First-principles data

| Compound | Symmetry | System | Theory | Seebeck coefficient without doping at 300 K [μV/K] |
|---|---|---|---|---|
| TiSe₅ | Cmcm, No. 63 | temperature: 300 | a constant relaxation time in r2SCAN with spin-orbit coupling | -11 |